Simulation summary

* TlCuF₄ (I4/mcm): DFT-r2SCAN energy above hull 73 meV/atom, cohesive energy 3.44 eV/atom, states at Fermi level 0.21 per eV per atom, unenhanced Sommerfeld coefficient 2.94 mJ/(mol K²), density 6.93 g/cm³, formation energy with spin-orbit coupling -1.827 eV/atom
* TiCrMn (Amm2): DFT-r2SCAN energy above hull 72 meV/atom, cohesive energy 3.81 eV/atom, states at Fermi level 0.71 per eV per atom, unenhanced Sommerfeld coefficient 5.04 mJ/(mol K²), density 6.27 g/cm³
* Sc₄Rh₃Ir (I4/mmm): DFT-r2SCAN energy above hull 1 meV/atom, cohesive energy 6.04 eV/atom, states at Fermi level 0.27 per eV per atom, unenhanced Sommerfeld coefficient 5.12 mJ/(mol K²), density 8.54 g/cm³, formation energy with spin-orbit coupling -1.085 eV/atom
* Nb5Cu4Si4 (I4/m): DFT-r2SCAN energy above hull 0.0 meV/atom, cohesive energy 5.65 eV/atom, states at Fermi level 0.28 per eV per atom, unenhanced Sommerfeld coefficient 8.5 mJ/(mol K²), density 7.42 g/cm³
* Ni₂Pt₄Cu₃ (C2/m): DFT-r2SCAN energy above hull 24 meV/atom, cohesive energy 4.99 eV/atom, states at Fermi level 0.62 per eV per atom, unenhanced Sommerfeld coefficient 13.14 mJ/(mol K²), density 15.26 g/cm³, formation energy with spin-orbit coupling -0.122 eV/atom
* Mg2Pd4Cu3 (C2/m): DFT-r2SCAN energy above hull 58 meV/atom, cohesive energy 3.87 eV/atom, states at Fermi level 0.28 per eV per atom, unenhanced Sommerfeld coefficient 5.94 mJ/(mol K²), density 8.70 g/cm³
* V₆CrNi (Cmmm): DFT-r2SCAN energy above hull 49 meV/atom, cohesive energy 4.56 eV/atom, states at Fermi level 0.89 per eV per atom, unenhanced Sommerfeld coefficient 16.72 mJ/(mol K²), density 6.89 g/cm³
* Y₂Ir₅InSi₂ (P4/mbm): DFT-r2SCAN energy above hull 52 meV/atom, cohesive energy 6.45 eV/atom, states at Fermi level 0.29 per eV per atom, unenhanced Sommerfeld coefficient 6.9 mJ/(mol K²), density 12.98 g/cm³, formation energy with spin-orbit coupling -0.869 eV/atom
* CeAgPb (P6₃mc): DFT-r2SCAN energy above hull 0.0 meV/atom, cohesive energy 3.76 eV/atom, states at Fermi level 0.04 per eV per atom, unenhanced Sommerfeld coefficient 0.27 mJ/(mol K²), density 9.41 g/cm³, formation energy with spin-orbit coupling -0.551 eV/atom
* Mn₃OF₅ (P1): r2SCAN+U energy above hull 43 meV/atom, states at Fermi level 0.19 per eV per atom, unenhanced Sommerfeld coefficient 4.14 mJ/(mol K²), density 4.12 g/cm³
* Y3Ag2Zn (P4/mmm): DFT-r2SCAN energy above hull 0.0 meV/atom, cohesive energy 3.61 eV/atom, states at Fermi level 0.63 per eV per atom, unenhanced Sommerfeld coefficient 8.88 mJ/(mol K²), density 6.48 g/cm³
* Zr₂RuIr₃Si₄ (P4̄m2): DFT-r2SCAN energy above hull 40 meV/atom, cohesive energy 6.73 eV/atom, states at Fermi level 0.40 per eV per atom, unenhanced Sommerfeld coefficient 9.5 mJ/(mol K²), density 10.27 g/cm³, formation energy with spin-orbit coupling -0.951 eV/atom
* Mn₂NiAl₃ (P4/mmm): DFT-r2SCAN energy above hull 7 meV/atom, cohesive energy 4.08 eV/atom, states at Fermi level 0.46 per eV per atom, unenhanced Sommerfeld coefficient 6.48 mJ/(mol K²), density 5.28 g/cm³
* Zr₆FeAs₂ (P6̄2m): DFT-r2SCAN energy above hull 49 meV/atom, cohesive energy 5.66 eV/atom, states at Fermi level 0.65 per eV per atom, unenhanced Sommerfeld coefficient 13.68 mJ/(mol K²), density 7.10 g/cm³
* La₃RuRh (P2₁/c): DFT-r2SCAN energy above hull 54 meV/atom, cohesive energy 5.17 eV/atom, states at Fermi level 0.53 per eV per atom, unenhanced Sommerfeld coefficient 6.20 mJ/(mol K²), density 7.51 g/cm³
* Ti₄CoC₂ (Cmcm): DFT-r2SCAN energy above hull 94 meV/atom, cohesive energy 6.19 eV/atom, states at Fermi level 0.39 per eV per atom, unenhanced Sommerfeld coefficient 6.44 mJ/(mol K²), density 5.30 g/cm³
* LaPd₅Ga₇ (Imm2): DFT-r2SCAN energy above hull 109 meV/atom, cohesive energy 4.02 eV/atom, states at Fermi level 0.37 per eV per atom, unenhanced Sommerfeld coefficient 11.4 mJ/(mol K²), density 8.83 g/cm³
* Lu₂Fe₃Si₅ (P4/mnc): DFT-r2SCAN energy above hull 0.0 meV/atom, cohesive energy 5.15 eV/atom, states at Fermi level 0.32 per eV per atom, unenhanced Sommerfeld coefficient 7.6 mJ/(mol K²), density 7.83 g/cm³
* InGa₂Al (Pmmm): DFT-r2SCAN energy above hull 79 meV/atom, cohesive energy 2.84 eV/atom, states at Fermi level 0.38 per eV per atom, unenhanced Sommerfeld coefficient 3.64 mJ/(mol K²), density 5.91 g/cm³
* Pd₁₂Au₆In (R3̄): DFT-r2SCAN energy above hull 4 meV/atom, cohesive energy 3.98 eV/atom, states at Fermi level 0.76 per eV per atom, unenhanced Sommerfeld coefficient 34.0 mJ/(mol K²), density 14.13 g/cm³, formation energy with spin-orbit coupling -0.186 eV/atom
* VRhAu (Cmcm): DFT-r2SCAN energy above hull 74 meV/atom, cohesive energy 4.74 eV/atom, states at Fermi level 0.60 per eV per atom, unenhanced Sommerfeld coefficient 4.26 mJ/(mol K²), density 12.95 g/cm³, formation energy with spin-orbit coupling -0.232 eV/atom
* ErNiBC (P4/nmm): DFT-r2SCAN energy above hull 0.0 meV/atom, states at Fermi level 0.16 per eV per atom, unenhanced Sommerfeld coefficient 1.52 mJ/(mol K²), density 8.82 g/cm³
* Ba₂InBiAs (P2₁/m): r2SCAN+rVV10 energy above hull 99 meV/atom, cohesive energy 3.50 eV/atom, states at Fermi level 0.44 per eV per atom, unenhanced Sommerfeld coefficient 5.25 mJ/(mol K²), density 5.81 g/cm³, formation energy with spin-orbit coupling -0.958 eV/atom
* CrNiRuRh (Pmmm): DFT-r2SCAN energy above hull 83 meV/atom, cohesive energy 4.96 eV/atom, states at Fermi level 0.84 per eV per atom, unenhanced Sommerfeld coefficient 7.88 mJ/(mol K²), density 10.13 g/cm³